Simulation summary

- Ti$_3$NbGa$_2$ (space group P$\bar{3}$m1, No. 164): r²SCAN incompressibility 138 GPa
- MgCr2F12 (space group P-1): r²SCAN+U+rVV10 E above hull 0.0 meV atom⁻¹, ρ 3.36 g/cc
- HgGaTeSeI (space group Cm, No. 8): r²SCAN+rVV10 ρ 6.32 g/cc, energy of cohesion 2.50 eV per atom
- PbFCl-type CaBrF (space group P4/nmm, No. 129): r²SCAN+rVV10 shifted to the HSE06 gap RI (long-wavelength limit) 1.76, electronic part of the relative permittivity (ε$_{el}$) 3.11, real refractive index (589 nm) 1.79, birefringence in the long-wavelength limit 0.060, birefringence at 589 nm 0.064, reciprocal dispersive power 44
- Bi$_4$MgS$_7$ (space group Cm, No. 8): r²SCAN+rVV10 theoretical energy gap of the non-polar reference 1.47 eV
- MgHgS2 (space group R3m), at 4 GPa: WC volume per atom 22.6 Å^3/atom
- MnZn$_5$In$_{11}$AlSn$_6$Sb$_{24}$ (space group P1, No. 1): r²SCAN+rVV10 largest atomic magnetic moment 4.25 μ_B
- Ag$_2$CdSiO$_4$ (space group I$\bar{4}$, No. 82): r²SCAN mean atoms-in-molecules (AIM) basin volume for Ag 17.9 Å³, mean atoms-in-molecules (AIM) basin volume for Cd 14.9 Å³, mean atoms-in-molecules (AIM) basin volume for Si 2.8 Å³, mean atoms-in-molecules (AIM) basin volume for O 13.2 Å³
- C$_{15}$H$_{14}$O$_4$S (space group P$\bar{1}$, No. 2): r²SCAN+rVV10 ΔE(VB1–VB2) 0.64 eV
- amorphous B0.7Mg0.3O1.35 on GaN: r²SCAN with hybrid band edges (remark: a learned potential made the glass; this method failed a lab check: barrier for electrons) conduction band step from GaN to B$_{0.7}$Mg$_{0.3}$O$_{1.35}$ 3.995 eV
- C$_7$H$_9$NO$_6$S (space group P$\bar{1}$, No. 2): r²SCAN+rVV10 shifted to the HSE06 gap optical absorption edge at 1 μm⁻¹ (direct transitions only) 4.41 eV, theoretical optical absorption onset relative to E$_g$ 0.13 eV, optical absorption edge at 10 μm⁻¹ (direct transitions only) 4.78 eV, absorption coefficient at 589 nm from direct transitions 0.00 per μm, theoretical maximum power conversion efficiency of a 0.5 μm thick solar cell from direct absorption 0.0 %
- half-Heusler TiRhSb: r²SCAN avg. Bader charge (Ti) 1.47 e, avg. Bader charge (Rh) -1.32 e, avg. Bader charge (Sb) -0.15 e
- Tl2ZnSnTe4 (space group I-42m): r²SCAN+rVV10 electron mass m* in the basal (ab) plane 0.22 m0, electron effective mass along c 0.16 m0
- HfZr$_3$Ru$_4$Co$_{16}$ (space group P$\bar{4}$3m, No. 215): r²SCAN net magnetic moment μ 1.28 μB per atom
- Cu2CdGeTe2Se2 (space group Fmm2), F on Se's site: r²SCAN+rVV10 with HSE06 band edges trap level E$_t$ − E$_v$ (1+/1-) 0.43 eV, trap depth E$_c$ − E$_t$ (1+/1-) 0.18 eV
- YOI (space group R-3m), +2.4% biaxial strain in the (0001) plane, other dimensions held: v2-sregTM theoretical energy gap 2.42 eV